Formula	Symmetry	Case	Functional	Remark	Magnetic moment [μ_B/atom]
VSCl	Pmmn	-	r²SCAN	the magnetic order is undecided	0.67
ZrSnW$_{2}$N$_{6}$	P2$_{1}$/c	-	r²SCAN+rVV10	-	0.00
CuGeO3	C2/m	sheet, 2 layers	EV93	not the ground state	0.20
CsNiO2	Pbca	-	r²SCAN+U	-	0.00
AlWO$_{5}$	P$\bar{1}$	-	r²SCAN+rVV10	-	0.00
CoPt4Fe3	I4/mmm	-	HSE	not the ground state; doubtful: the cells may be in different spin or electronic states, so their differences needn't come from the stated change	1.44
Tb$_{5}$Ag$_{2}$Sb	I4/mcm	-	r²SCAN+rVV10	4f moments left out	0.00
InZr$_{3}$N$_{5}$	Pm	-	r²SCAN	-	0.00
Ga$_{2}$Si$_{2}$O$_{7}$	C2/c	-	HSE	-	0.00
Na$_{2}$MnF$_{6}$	P$\bar{3}$1m	spins alternating (10-10) planes	HSE	-	0.00
CoNi3Pt	P21/m	-	r²SCAN	-	0.94
Ti$_{3}$VTe$_{8}$	R$\bar{3}$m	-	r²SCAN+rVV10	-	0.14
SrAgAsO$_{4}$	P2$_{1}$	-	HSE	-	0.00
Mo$_{5}$N$_{4}$	Pmm2	-	r²SCAN	-	0.00
La$_{6}$MnZnN$_{2}$	I4/mmm	+2.4% biaxial strain in the (110) plane, other dimensions held	vdW-DF2	-	0.35
Cu$_{6}$AgZn$_{6}$	I4/mmm	-	r²SCAN	-	0.00
Ti$_{5}$VGa$_{3}$	P6$_{3}$/mcm	-	r²SCAN	-	0.17
Sc$_{5}$SeS$_{4}$	R$\bar{3}$m	-	r²SCAN	-	0.00
RbCu2Sb2	I4/mmm	-	r²SCAN+rVV10	-	0.00
HgZnSe2	R3m	-	r²SCAN	-	0.00
HfZrC$_{2}$	P4/mmm	-	r²SCAN+rVV10	-	0.00
TlBiVCl$_{6}$	P$\bar{3}$1c	-	r²SCAN+U+rVV10	-	0.00
VBr$_{3}$ (vanadium tribromide)	C2/m	spins alternating (100) planes	HSE06+D3(BJ)	-	0.00
TiBeSi	P63/mmc	-	r²SCAN	-	0.00